DFT results

At the r²SCAN level, VO2(R) (face: (0 0 1)) shows a {001} Wulff area fraction of 0.0 %.